First-principles data

Cu5Au (space group Cmmm); r2SCAN; volume of the conventional unit cell 150.2 Å³; number of atoms in the cell 12
Rb2NaYCl6 (space group Fm-3m, No. 225); r²SCAN+rVV10; volume of the conventional unit cell 1171 Å³; number of formula units Z 4
Sn2Ge3Si3 (space group Cm, No. 8); PBE; volume of the conventional unit cell 405.4 Å³; number of formula units Z 2
CsAgO2 (space group C2/c, No. 15); r2SCAN; volume of the conventional unit cell (16 atoms) 393.1 Å³; volume per atom 24.57 Å³
CTi2 (space group P-3m1, No. 164); r2SCAN; volume of the conventional unit cell 39.84 Å³; number of formula units Z 1
CuNbO4 (space group P2_1/c, No. 14); r2SCAN; volume of the conventional unit cell 306.0 Å³; number of atoms in the cell 24; volume per atom 12.75 Å³
InGa3Al2P6 (space group Cm, No. 8); PBE; volume of the conventional unit cell (Z = 2) 521.5 Å³; volume per atom 21.73 Å³
ZnPdScF7 (space group P-1, No. 2); r2SCAN; volume of the conventional unit cell 1057 Å³; number of formula units Z 8
praseodymium scandium oxide (PrScO3) (space group Pnma, No. 62); revPBE+D3; volume of the conventional unit cell 262.6 Å³; number of formula units Z 4
spinel MgIn2O4 (space group Fd-3m); MACE-MPA-0 (machine-learned potential); volume of the conventional unit cell 737.5 Å³; number of formula units Z 8; volume per atom 13.17 Å³
Ag2MoO5 (space group I4_1/a, No. 88); r²SCAN+U; volume of the conventional unit cell 451.8 Å³; number of formula units Z 4
GdNiSi2 (space group Cmcm, No. 63); r2SCAN; volume of the conventional unit cell 262.1 Å³; number of formula units Z 4; volume per atom 16.38 Å³
CZGeSe (Cu2ZnGeSe4) (space group P-42c, No. 112); r2SCAN; volume of the conventional unit cell (Z = 2) 348.3 Å³
CuMn2InTe4 (space group I-42m, No. 121); MACE-MPA-0+D3(BJ) (machine-learned potential); volume of the conventional unit cell 486.3 Å³; number of atoms in the cell 16; volume per atom 30.39 Å³
BeZrSe (space group P-3m1); PBEsol; volume of the conventional unit cell (6 atoms) 110.6 Å³
Lu2ScCo3C6 (space group C2, No. 5); MACE-MPA-0 (machine-learned potential); volume of the conventional unit cell 269.1 Å³; number of formula units Z 2